Simulation summary

r2SCAN+rVV10 gives tetragonal AgIn4AlSe8 (P-42m) a linear pressure coefficient of Eg of 39.6 meV/GPa, a theoretical change in band gap per unit volumetric strain of -1.33 eV, a theoretical aV (lowest direct gap) of -0.85 eV and a bulk modulus −V(∂P/∂V) of 33.5 GPa. r2SCAN predicts that orthorhombic AgScF5 (Immm) has a linear pressure coefficient of Eg of -3.7 meV/GPa, a theoretical change in band gap per unit volumetric strain of 0.29 eV, a theoretical aV (lowest direct gap) of 0.31 eV, a d(log moment)/d(log volume) of 0.05 and a bulk modulus −V(∂P/∂V) of 78.1 GPa. r2SCAN+rVV10 predicts that orthorhombic SiSeS (Ima2) has a linear pressure coefficient of Eg of -233 meV/GPa, a theoretical change in band gap per unit volumetric strain of 2.81 eV, a theoretical aV (lowest direct gap) of 1.69 eV and a bulk modulus −V(∂P/∂V) of 12.1 GPa. r2SCAN gives triclinic potassium tetrasilicate (P-1) a linear pressure coefficient of Eg of 108 meV/GPa, a theoretical change in band gap per unit volumetric strain of -2.55 eV, a theoretical aV (lowest direct gap) of -2.69 eV and a bulk modulus −V(∂P/∂V) of 23.5 GPa. r2SCAN+rVV10 predicts that orthorhombic Rb2Se5 (P2_12_12_1) has a linear pressure coefficient of Eg of -61.4 meV/GPa, a theoretical change in band gap per unit volumetric strain of 0.98 eV, a theoretical aV (lowest direct gap) of 0.41 eV and a bulk modulus −V(∂P/∂V) of 15.9 GPa. r2SCAN predicts that TlCr3S5 (C2/m) has a linear pressure coefficient of Eg of -4.8 meV/GPa, a theoretical change in band gap per unit volumetric strain of 0.27 eV, a theoretical aV (lowest direct gap) of 1.38 eV, a d(log moment)/d(log volume) of 0.28 and a bulk modulus −V(∂P/∂V) of 56.3 GPa. r2SCAN gives monoclinic NaGd(SO4)2 (P2_1/m) a linear pressure coefficient of Eg of 20.6 meV/GPa, a theoretical change in band gap per unit volumetric strain of -0.83 eV, a theoretical aV (lowest direct gap) of -0.81 eV, a d(log moment)/d(log volume) of 0.00 and a bulk modulus −V(∂P/∂V) of 40.4 GPa. r2SCAN gives Hf2ON2 (P1) a linear pressure coefficient of Eg of -5.5 meV/GPa, a theoretical change in band gap per unit volumetric strain of 1.24 eV, a theoretical aV (lowest direct gap) of 0.88 eV and a bulk modulus −V(∂P/∂V) of 225 GPa. r2SCAN+rVV10 predicts that monoclinic CdZn2Te3 (Cc) has a linear pressure coefficient of Eg of 89.0 meV/GPa, a theoretical change in band gap per unit volumetric strain of -4.34 eV, a theoretical aV (lowest direct gap) of -4.34 eV and a bulk modulus −V(∂P/∂V) of 48.8 GPa. r2SCAN+rVV10 gives trigonal Ba3TeSe2 (P-3m1) a linear pressure coefficient of Eg of -51.3 meV/GPa, a theoretical change in band gap per unit volumetric strain of 1.93 eV, a theoretical aV (lowest direct gap) of 2.01 eV and a bulk modulus −V(∂P/∂V) of 37.6 GPa. r2SCAN+U gives monoclinic Ba2Mn(PO4)2 (P2_1/c) a linear pressure coefficient of Eg of 35.6 meV/GPa, a theoretical change in band gap per unit volumetric strain of -2.43 eV, a theoretical aV (lowest direct gap) of -2.39 eV, a d(log moment)/d(log volume) of 0.02 and a bulk modulus −V(∂P/∂V) of 68.3 GPa. r2SCAN+rVV10 gives orthorhombic Cs3Cu2Cl5 (Pnma) a linear pressure coefficient of Eg of 169 meV/GPa, a theoretical change in band gap per unit volumetric strain of -2.99 eV, a theoretical aV (lowest direct gap) of -3.07 eV and a bulk modulus −V(∂P/∂V) of 17.7 GPa. r2SCAN gives tetragonal Er4Si2O7S3 (I4_1/amd) (remark: 4f levels left out) a linear pressure coefficient of Eg of 0.4 meV/GPa, a theoretical change in band gap per unit volumetric strain of -0.06 eV, a theoretical aV (lowest direct gap) of -0.06 eV and a bulk modulus −V(∂P/∂V) of 136 GPa. r2SCAN+rVV10 gives As2Te2Se (R-3m) a linear pressure coefficient of Eg of -31.8 meV/GPa, a theoretical change in band gap per unit volumetric strain of 0.99 eV, a theoretical aV (lowest direct gap) of 3.87 eV and a bulk modulus −V(∂P/∂V) of 31.0 GPa. r2SCAN+rVV10 predicts that tetragonal Sr6N2Te3 (I4/mmm) has a linear pressure coefficient of Eg of -45.3 meV/GPa, a theoretical change in band gap per unit volumetric strain of 1.86 eV, a theoretical aV (lowest direct gap) of 1.86 eV and a bulk modulus −V(∂P/∂V) of 41.1 GPa. r2SCAN gives rhombohedral Au3AsS3 (R3c) a linear pressure coefficient of Eg of -52.9 meV/GPa, a theoretical change in band gap per unit volumetric strain of 1.85 eV, a theoretical aV (lowest direct gap) of 0.76 eV and a bulk modulus −V(∂P/∂V) of 35.0 GPa.